Calculated properties

| Compound | Symmetry | Method | Conventional cell volume (18 atoms) [Å³] | Volume per atom [Å³] |
|---|---|---|---|---|
| Dy2Ni3P3O | P4/nmm, #129 | r2SCAN | 255.4 | 14.19 |